{"compound": "NbPt", "space_group": "Pmma", "system": "+1.6% uniaxial strain along [001]", "method": "r²SCAN", "longest Pt–neighbour distance in the first coordination sphere [Å]": 2.934, "mean lateral strain ε_lat [%]": -0.418}